First-principles data

CaFe3O5 [Cmcm] was studied in Boltzmann equation in the hybrid HSE06 (remark: without scattering by spins), where its ratio of κL along the most conductive direction to that along the least conductive at 300 K (Boltzmann transport, HSE06) equals 1.80, its κL along the lowest-κL direction (HSE06, 300 K) equals 3.72 W m⁻¹ K⁻¹ and its average lattice thermal conductivity at 300 K from the Boltzmann transport equation (HSE06) equals 4.91 W m⁻¹ K⁻¹.
Within Boltzmann equation in the hybrid HSE06, AuCrSe2 (gold chromium selenide) [#166] (remark: without scattering by spins) is found to have a ratio of κL along the most conductive direction to that along the least conductive at 300 K (Boltzmann transport, HSE06) of 1.60, a κL along the lowest-κ direction at 300 K (HSE06, BTE) of 10.85 W m⁻¹ K⁻¹ and an average lattice thermal conductivity at 300 K (HSE06) of 13.01 W m⁻¹ K⁻¹.